Q: What does r²SCAN give for Ga₄AlSb₄As (Imm2, no. 44)?
A: The unit cell volume is 554.2 Å³, the number of formula units Z is 2 and the volume per atom is 27.71 Å³.

Q: What does MS-B86bl give for antiperovskite Sr₃SnO?
A: The unit cell volume (5 atoms) is 140.9 Å³.